Computed values

- CuRuI6 (space group C2/m): rev-vdW-DF2 unit cell volume 502.8 Å³, number of atoms in the cell 16
- RuSe2 (space group C2/m): SCAN+rVV10 unit-cell volume (12 atoms) 244.3 Å³
- Ti3Os2Zn (space group P4/mmm): r2SCAN meta-GGA cell volume 88.68 Å³, number of atoms in the cell 6
- W2Nb (space group Cmcm): HSE06 hybrid DFT unit cell volume 196.5 Å³, number of atoms in the cell 12, volume per atom 16.38 Å³
- CoNiGeSi3 (space group R3m): DFT (PBEsol) cell volume V (hexagonal axes) 239.0 Å³, number of formula units Z 3
- CaTeO3 (space group P2_1/c): DFT (PBEsol) unit cell volume (20 atoms) 300.4 Å³, volume per atom 15.02 Å³
- MoGaAl (space group Cmcm): HSE06 hybrid DFT cell volume (Z = 4) 180.2 Å³
- Y2PdPt9 (space group P4/mmm): r2SCAN meta-GGA unit cell volume 198.5 Å³, number of atoms in the cell 12
- GaHg (space group P2_13): DFT (PBE) unit cell volume (8 atoms) 186.0 Å³, volume per atom 23.26 Å³
- Mn3Al (space group Fm-3m): DFT-LDA (remark: not the ground state; doubtful) cell volume (Z = 4) 170.1 Å³
- Mn4PdFe (space group Amm2): DFT (PBEsol) (remark: doubtful) unit-cell volume 133.5 Å³, number of formula units Z 2, volume per atom 11.12 Å³
- Hg2RhTaO6 (space group C2): r2SCAN meta-GGA cell volume (Z = 2) 280.4 Å³
- In3N2As (space group P6_3mc): DFT-LDA unit cell volume (Z = 2) 223.0 Å³
- omeiite (OsAs2) (space group Pnnm): DFT (PBE) unit cell volume (6 atoms) 104.7 Å³
- Sn2SeTe (space group R-3m): r2SCAN meta-GGA unit-cell volume (hexagonal axes) 712.4 Å³, number of formula units Z 6
- Na3SeH (space group Pm-3m): PET-OMAD-S (machine-learned potential) unit cell volume (Z = 1) 91.11 Å³
- orthorhombic PdS2 (space group Pbca): r2SCAN+rVV10 unit cell volume 228.8 Å³, number of atoms in the cell 12, volume per atom 19.07 Å³
- ScGaTi2Sn2Nb2O16 (space group P2): r2SCAN meta-GGA unit cell volume 266.4 Å³, number of formula units Z 1
- La2MoO6 (space group I-42m): r2SCANh conventional cell volume (18 atoms) 296.8 Å³
- ZnY2Sc (space group P4/mmm): MS-B86bl unit cell volume (Z = 1) 106.0 Å³
- BaZn2 (space group Imma): DFT (PBE) volume of the unit cell 344.6 Å³, number of formula units Z 4
- B3N2As (space group I-4m2): DFT (PBEsol) unit cell volume (Z = 2) 97.58 Å³
- PdSnGe (space group Pmn2_1): DFT (PBEsol) cell volume V (Z = 2) 118.3 Å³
- ordered In0.5Al0.5Bi (space group P-4m2): DFT-LDA cell volume V (8 atoms) 269.0 Å³